crystal & space group & system & method & remark & result & expt. \\
\hline
Sr$_2$MgPt$_2$Sn$_3$ & Cm, No. 8 & - & r2SCAN meta-GGA & - & energy above the ground-state hull 24 meV per atom; cohesive energy 4.11 eV atom⁻¹; N(E$_F$) 0.36 per eV per atom; bare electronic specific heat coefficient γ 6.80 mJ/(mol K²); crystallographic density D$_x$ 7.99 g/cc; energy of formation including the spin-orbit interaction -0.790 eV atom⁻¹ & - \\
BaPd2AsP & I4/mmm & - & r2SCAN meta-GGA & - & energy above the ground-state hull 15 meV per atom; cohesive energy 4.16 eV atom⁻¹; N(E$_F$) 0.32 per eV per atom; bare electronic specific heat coefficient γ 3.80 mJ/(mol K²); crystallographic density D$_x$ 7.37 g/cc & - \\
Sc$_3$GaAl$_2$N$_6$ & P-3m1, No. 164 & - & PET-OMAD-S (machine-learned potential) & - & lowest q = 0 optical phonon frequency ν$_{opt}$ (minus sign if imaginary) 95.42 cm⁻¹; mean coefficient of linear thermal expansion at room temperature 7.811 ppm/°C; heat-capacity-weighted average of the mode Grüneisen parameters at room temperature 1.675; C$_p$ at room temperature 226.2 J/(mol K); S_298.15 195.6 J/(mol K) & - \\
Ni$_2$Pt$_9$Zn & P4/mmm, No. 123 & - & r2SCAN meta-GGA & - & energy above the ground-state hull 13 meV per atom; cohesive energy 5.34 eV atom⁻¹; N(E$_F$) 1.06 per eV per atom; bare electronic specific heat coefficient γ 29.9 mJ/(mol K²); crystallographic density D$_x$ 18.59 g/cc; energy of formation including the spin-orbit interaction -0.168 eV atom⁻¹ & - \\
Tl$_3$MnPu$_2$Te$_6$ & C2/m, No. 12 & - & r²SCAN+rVV10 & - & energy above the ground-state hull 34 meV per atom; cohesive energy 3.55 eV atom⁻¹; N(E$_F$) 0.36 per eV per atom; bare electronic specific heat coefficient γ 10.1 mJ/(mol K²); crystallographic density D$_x$ 8.00 g/cc; energy of formation including the spin-orbit interaction -0.767 eV atom⁻¹ & - \\
CoSn & P2$_1$/c, No. 14 & on the lattice of IrSn & PBEsol+DMFT & - & electronic specific heat coefficient 2.590 mJ/(mol K²) & - \\
Sr2Ni4ZnAs3 & P-4m2 & - & r2SCAN meta-GGA & - & energy above the ground-state hull 66 meV per atom; cohesive energy 3.86 eV atom⁻¹; N(E$_F$) 0.55 per eV per atom; bare electronic specific heat coefficient γ 13.0 mJ/(mol K²); crystallographic density D$_x$ 6.86 g/cc & - \\
MoNi2Rh6 & C2/m & - & r2SCAN meta-GGA & - & energy above the ground-state hull 51 meV per atom; cohesive energy 5.36 eV atom⁻¹; N(E$_F$) 1.02 per eV per atom; bare electronic specific heat coefficient γ 21.69 mJ/(mol K²); crystallographic density D$_x$ 11.58 g/cc & - \\
TiFeTe & F-43m, No. 216 & - & PET-OMAD-S (machine-learned potential) & - & lowest q = 0 optical phonon frequency ν$_{opt}$ (minus sign if imaginary) 228.1 cm⁻¹; mean coefficient of linear thermal expansion at room temperature 7.907 ppm/°C; heat-capacity-weighted average of the mode Grüneisen parameters at room temperature 1.788; C$_p$ at room temperature 69.72 J/(mol K); S_298.15 87.00 J/(mol K) & - \\
Y$_6$MnSn$_2$ & P-62m, No. 189 & (10-10) face, 7.0 Å film & PBEsol+DMFT & - & electronic specific heat coefficient 44.361 mJ/(mol K²) & - \\
monoclinic wolframite-type CuWO$_4$ & P2/c, No. 13 & - & r2SCAN meta-GGA & - & isochoric heat capacity C$_V$ at T = 50 K 16.8 J/(mol K); isochoric heat capacity C$_V$ at T = 100 K 45.6 J/(mol K); isochoric heat capacity C$_V$ at T = 200 K 87.6 J/(mol K); isochoric heat capacity C$_V$ at T = 298 K 111.0 J/(mol K); isochoric heat capacity C$_V$ at T = 600 K 136.8 J/(mol K); isochoric heat capacity C$_V$ at T = 1000 K 144.6 J/(mol K) & - \\
Ti$_2$PtAl$_3$ & P6$_3$/mmc, No. 194 & - & PBEsol+DMFT & - & electronic specific heat coefficient 20.460 mJ/(mol K²) & - \\
Ba7Ti(BO3)6 & R-3 & - & r2SCAN meta-GGA & - & isochoric heat capacity C$_V$ at T = 50 K 141 J/(mol K); isochoric heat capacity C$_V$ at T = 100 K 298 J/(mol K); isochoric heat capacity C$_V$ at T = 200 K 461 J/(mol K); isochoric heat capacity C$_V$ at T = 298 K 554 J/(mol K); isochoric heat capacity C$_V$ at T = 600 K 698 J/(mol K); isochoric heat capacity C$_V$ at T = 1000 K 755 J/(mol K) & - \\
CoGaAl2 & Cm & - & PET-MAD, harmonic, at constant volume, on a structure that the potential relaxed and DFT didn't & - & harmonic phonon heat capacity at 298 K calculated with a machine-learned potential 88.8 J/(mol K) & - \\
ScNbP & Pnma, No. 62 & (0 1 0) face, 3.5 Å film & PBEsol+DMFT & - & electronic specific heat coefficient 6.999 mJ/(mol K²) & - \\
YPt$_2$Cu & P4/mmm, No. 123 & - & r2SCAN meta-GGA & - & energy above the ground-state hull 63 meV per atom; cohesive energy 5.69 eV atom⁻¹; N(E$_F$) 0.16 per eV per atom; bare electronic specific heat coefficient γ 1.52 mJ/(mol K²); crystallographic density D$_x$ 13.5 g/cc; energy of formation including the spin-orbit interaction -0.815 eV atom⁻¹ & - \\
VFeCoGa & F-43m, No. 216 & +1.6% uniaxial strain along [001] & PBEsol+DMFT & - & electronic specific heat coefficient 25.276 mJ/(mol K²) & - \\
FeB-type HfSi & - & - & r²SCAN, quasi-harmonic to first order, at constant pressure, with the electrons' part, if any & - & r2SCAN isobaric heat capacity at room temperature 44.8 J/(mol K) & - \\
La$_2$Ir$_2$Ag & Immm, No. 71 & - & r2SCAN meta-GGA & - & energy above the ground-state hull 57 meV per atom; cohesive energy 5.60 eV atom⁻¹; N(E$_F$) 0.61 per eV per atom; bare electronic specific heat coefficient γ 7.25 mJ/(mol K²); crystallographic density D$_x$ 11.22 g/cc; energy of formation including the spin-orbit interaction -0.584 eV atom⁻¹ & - \\
CaMo$_2$Ge$_2$C & P4/mmm, No. 123 & - & r2SCAN meta-GGA & - & energy above the ground-state hull 79 meV per atom; cohesive energy 5.07 eV atom⁻¹; N(E$_F$) 0.44 per eV per atom; bare electronic specific heat coefficient γ 6.18 mJ/(mol K²); crystallographic density D$_x$ 6.49 g/cc & - \\
TiOS & I4/m & - & r²SCAN+rVV10, harmonic, at constant volume & - & harmonic vibrational heat capacity at 298 K calculated with r2SCAN 61.5 J/(mol K) & - \\
La$_2$PtSi$_3$ & Fmmm, No. 69 & - & r2SCAN meta-GGA & - & energy above the ground-state hull 0.0 meV per atom; cohesive energy 5.69 eV atom⁻¹; N(E$_F$) 0.62 per eV per atom; bare electronic specific heat coefficient γ 8.70 mJ/(mol K²); crystallographic density D$_x$ 7.00 g/cc; energy of formation including the spin-orbit interaction -1.094 eV atom⁻¹ & - \\
Rb2N3 & Fdd2 & - & r²SCAN+rVV10 & - & energy above the ground-state hull 97 meV per atom; cohesive energy 3.33 eV atom⁻¹; N(E$_F$) 0.20 per eV per atom; bare electronic specific heat coefficient γ 2.40 mJ/(mol K²); crystallographic density D$_x$ 1.84 g/cc & - \\
NiRhPtSn & F-43m, No. 216 & - & r2SCAN meta-GGA & - & energy above the ground-state hull 87 meV per atom; cohesive energy 5.00 eV atom⁻¹; N(E$_F$) 0.80 per eV per atom; bare electronic specific heat coefficient γ 7.56 mJ/(mol K²); crystallographic density D$_x$ 13.26 g/cc; energy of formation including the spin-orbit interaction -0.230 eV atom⁻¹ & - \\
Y$_3$Ag$_4$Zn$_4$ & Immm, No. 71 & - & r2SCAN meta-GGA & - & energy above the ground-state hull 64 meV per atom; cohesive energy 3.00 eV atom⁻¹; N(E$_F$) 0.61 per eV per atom; bare electronic specific heat coefficient γ 15.9 mJ/(mol K²); crystallographic density D$_x$ 7.18 g/cc & - \\
non-crystalline GeAsSe (atomic ratio Ge:As:Se = 15:34:51) & - & - & r²SCAN+rVV10 & a learned potential made the glass & vibrational entropy at room temperature 4.81 k_B per atom; zero-point vibrational energy 27.8 meV per atom & - \\
CoIr$_2$Pd$_3$ & R32, No. 155 & on the lattice of CoNi2Pd3 & PBEsol+DMFT & - & electronic specific heat coefficient 34.464 mJ/(mol K²) & - \\
LaMoAl$_4$ & Pmma, No. 51 & - & PBEsol+DMFT & - & electronic specific heat coefficient 8.670 mJ/(mol K²) & - \\
V$_2$O$_5$ & P2$_1$/c, No. 14 & - & r²SCAN+U, harmonic, at constant volume & - & phonon heat capacity at 298 K in the harmonic approximation (r2SCAN+U) 125.3 J/(mol K) & V2O5 (Pmmn): heat capacity 127.7 J/(mol K) (298 K) \\
Sr$_2$Ni$_3$ & Cmce, No. 64 & - & r2SCAN meta-GGA & - & energy above the ground-state hull 92 meV per atom; cohesive energy 3.47 eV atom⁻¹; N(E$_F$) 0.51 per eV per atom; bare electronic specific heat coefficient γ 6.05 mJ/(mol K²); crystallographic density D$_x$ 5.82 g/cc & - \\
Ti4NbCo & C2/m & - & r2SCAN meta-GGA & - & energy above the ground-state hull 92 meV per atom; cohesive energy 5.03 eV atom⁻¹; N(E$_F$) 1.09 per eV per atom; bare electronic specific heat coefficient γ 15.42 mJ/(mol K²); crystallographic density D$_x$ 5.95 g/cc & - \\
Ti2ZnN & P63/mmc & +1.2% uniaxial strain along [1-100] & PBEsol+DMFT & - & electronic specific heat coefficient 4.908 mJ/(mol K²) & - \\